Calculated properties

formula; symmetry; theory; result
HfGa2; P6/mmm; rMS-RPBEl; "volume of the unit cell 51.87 Å³; number of atoms in the cell 3; volume per atom 17.29 Å³"
orthorhombic RhSi; -; r2SCAN; "volume of the unit cell 109.2 Å³; number of formula units Z 4"
SnSe; P2₁/m, no. 11; rev-vdW-DF2; volume of the unit cell (Z = 2) 107.1 Å³
AgInAl2Te5; P1; HSE06; "volume of the unit cell 295.7 Å³; number of atoms in the cell 9; volume per atom 32.86 Å³"
Mn2Fe2BeB4; Immm; r2SCAN; "volume of the unit cell 154.8 Å³; number of atoms in the cell 18"
NdCuIn3; I4mm; HSE12; volume of the unit cell (10 atoms) 233.3 Å³
Cr₃Pt; P6₃/mmc, no. 194; revTPSS; "volume of the unit cell 98.38 Å³; number of formula units Z 2"
NiPdGe; P-62m; PBEsol; volume of the unit cell (Z = 3) 119.1 Å³
BeAl₂O₄; Pnma, no. 62; r2SCAN; volume of the unit cell (28 atoms) 227.6 Å³
Cs₂RbTiCl₆; C2/m, no. 12; r2SCAN+U+rVV10; "volume of the unit cell 647.8 Å³; number of formula units Z 2"
In2Ga2N3As; Cm; PBEsol; "volume of the unit cell 253.8 Å³; number of atoms in the cell 16"
CsLuBr3; P63/mmc; r2SCAN; "volume of the unit cell 347.2 Å³; number of formula units Z 2"
CuAlSe₂; Amm2, no. 38; LDA; volume of the unit cell (Z = 2) 155.3 Å³
MoCo3; Pm-3m; PET-OMat-S (machine-learned potential); volume of the unit cell (4 atoms) 45.93 Å³
Ag₂Ga₂STe₃; C2, no. 5; PET-OMAD-S (machine-learned potential); volume of the unit cell (16 atoms) 438.5 Å³
NiSc2O4; P4122; r2SCAN+U; "volume of the unit cell 327.0 Å³; number of formula units Z 4"
RbNaTiO3; Cmcm; r2SCAN; "volume of the unit cell 357.0 Å³; number of formula units Z 4; volume per atom 14.87 Å³"
CoNi3Si8; Pm-3m; GFN1-xTB (tight binding); volume of the unit cell (12 atoms) 174.1 Å³
MoWRu₄Ni₄; Amm2, no. 38; optB88-vdW; "volume of the unit cell 263.0 Å³; number of formula units Z 2; volume per atom 13.15 Å³"
Sc3Cu2; P-3m1; r2SCAN; volume of the unit cell (5 atoms) 97.52 Å³
NaMg₅; P6/mmm, no. 191; SevenNet-l3i5 (machine-learned potential); "volume of the unit cell 164.0 Å³; number of formula units Z 1"
AlYZn₂; Fm3̄m, no. 225; r2SCAN; "volume of the unit cell 289.4 Å³; number of formula units Z 4"
KInTe2; I4/mcm; r2SCAN+rVV10; volume of the unit cell (Z = 4) 544.8 Å³
zinc blende SiGe; F4̄3m, no. 216; GFN1-xTB (tight binding); "volume of the unit cell 185.1 Å³; number of formula units Z 4"
BaCaY₂O₅; Cmcm, no. 63; PBE; "volume of the unit cell 566.6 Å³; number of formula units Z 4"
Hf₂TiNbN₄; I4̄m2, no. 119; r2SCAN; volume of the unit cell (Z = 2) 174.9 Å³
α-GaN; -; r2SCAN; "volume of the unit cell 45.68 Å³; number of atoms in the cell 4; volume per atom 11.42 Å³"
LaNbO₄; I4₁/amd, no. 141; PET-OMat-S (machine-learned potential); "volume of the unit cell 405.3 Å³; number of atoms in the cell 24"
Pd₅Au₂Zn₂; C2/m, no. 12; PBEsol; "volume of the unit cell 266.2 Å³; number of formula units Z 2; volume per atom 14.79 Å³"
Sr3Lu2O5Te; P4/mmm; AM05; "volume of the unit cell 205.4 Å³; number of formula units Z 1; volume per atom 18.67 Å³"
MgHg15Cd16O32; C2/m; r2SCANh; "volume of the unit cell 1932 Å³; number of formula units Z 2"
Pb₂ZrTiO₆; I4mm, no. 107; HSE06; volume of the unit cell (20 atoms) 272.0 Å³